Within PET-OMAD-S (machine-learned potential), ordered NbCu$_{2}$Al$_{0.5}$Ga$_{0.5}$ in No. 123 is found to have a unit-cell volume of 109.2 Å³ and a number of atoms in the cell of 8.
Within r2SCAN+D4, Ca2HgZnTe4 in R3m is found to have a unit-cell volume (hexagonal axes) of 890.2 Å³, a number of formula units Z of 3 and a volume per atom of 37.09 Å³.
NaCl-type cadmium sulfide was studied in PET-MAD-S 1.6+D3(BJ) (machine-learned potential), where its unit-cell volume (8 atoms) equals 158.7 Å³ and its volume per atom equals 19.84 Å³.
Within PET-OMAD-S (machine-learned potential), HfNbAl$_{6}$ in No. 65 is found to have a unit-cell volume of 260.7 Å³ and a number of formula units Z of 2.
LiGaS2 in P-4m2 was studied in PET-MAD-S 1.6+D3(BJ) (machine-learned potential), where its unit-cell volume (Z = 1) equals 77.45 Å³.
Zn$_{2}$MnPd$_{2}$O$_{8}$ in No. 12 was studied in r2SCAN+rVV10, where its unit-cell volume equals 279.8 Å³ and its number of atoms in the cell equals 26.
Ta5Sn in Cmmm was studied in r2SCAN+D3(BJ), where its unit-cell volume equals 218.3 Å³ and its number of atoms in the cell equals 12.
La2Mg4FeRh in Amm2 was studied in DFT (r2SCAN), where its unit-cell volume equals 374.4 Å³, its number of atoms in the cell equals 16 and its volume per atom equals 23.40 Å³.
La$_{5}$Sc$_{4}$Sn$_{4}$ in No. 87 was studied in DFT (r2SCAN), where its unit-cell volume (Z = 2) equals 794.8 Å³ and its volume per atom equals 30.57 Å³.
Within PET-OMat-S+D3(BJ) (machine-learned potential), strontium oxide in No. 194 is found to have a unit-cell volume (Z = 2) of 67.63 Å³.
SnPb2CGe2 in I-4m2 was studied in hybrid DFT (HSE06), where its unit-cell volume (12 atoms) equals 312.2 Å³.
In$_{4}$TeS in No. 12 was studied in PET-OMAD-S (machine-learned potential), where its unit-cell volume equals 638.4 Å³ and its number of formula units Z equals 4.
lanthanum zirconate pyrochlore was studied in DFT (PBEsol), where its unit-cell volume (Z = 8) equals 1238 Å³.
ordered In$_{0.75}$Ga$_{0.25}$Se$_{0.75}$S$_{0.25}$ in No. 160 was studied in r2SCAN+D3(BJ), where its unit-cell volume (hexagonal axes) equals 659.7 Å³ and its number of atoms in the cell equals 24.
Within DFT (r2SCAN), KLaZrSnO$_{6}$ in No. 113 is found to have a unit-cell volume (20 atoms) of 271.8 Å³ and a volume per atom of 13.59 Å³.
Within MACE-MPA-0 (machine-learned potential), Au$_{3}$Sn in No. 59 is found to have a unit-cell volume of 157.7 Å³, a number of atoms in the cell of 8 and a volume per atom of 19.71 Å³.
ScGa$_{2}$BN$_{4}$ in No. 156 was studied in DFT (r2SCAN), where its unit-cell volume equals 86.61 Å³ and its number of atoms in the cell equals 8.
Within DFT (PBEsol), iron telluride in No. 194 is found to have a unit-cell volume of 69.15 Å³ and a number of atoms in the cell of 4.
BaSnSTe in No. 25 was studied in DFT (PBEsol), where its unit-cell volume equals 264.5 Å³ and its number of formula units Z equals 2.
Within DFT-LDA, Hg$_{3}$S$_{2}$Se in No. 156 (remark: doubtful) is found to have a unit-cell volume (Z = 1) of 154.6 Å³.
1T-phase tungsten diselenide was studied in GFN1-xTB (tight binding), where its unit-cell volume equals 54.19 Å³ and its number of atoms in the cell equals 3.
MgNi$_{4}$O$_{5}$ in No. 87 was studied in DFT (r2SCAN), where its unit-cell volume equals 181.2 Å³ and its number of formula units Z equals 2.
Within MACE-MPA-0 (machine-learned potential), HfSi$_{2}$O$_{6}$ in No. 21 is found to have a unit-cell volume (18 atoms) of 307.6 Å³.
Sc$_{4}$AlInN$_{6}$ in No. 12 was studied in PET-MAD-S 1.6 (machine-learned potential), where its unit-cell volume (24 atoms) equals 265.3 Å³.